DFT results

Compound & Space group & Theory & Remark & Computed band gap [eV] \\
\hline
Ag2WBr6 & #148 & r²SCAN & doubtful: a missing or small moment may come from starting with too little spin, or none & 0.0 \\
SnGe2TeSe2 & #36 & HSE & - & 0.8 \\